{"compound": "C12H8N2Te4", "space_group": "No. 2", "method": "r2SCAN+D3(BJ)", "V/N [Å³ per atom]": 12.9}
{"compound": "ZrMo2 on c-BN(001)", "method": "r2SCAN with HSE06 band edges", "remark": "this method failed its lab check", "n-type Schottky barrier [eV]": 3.60, "p-type Schottky barrier [eV]": 2.19}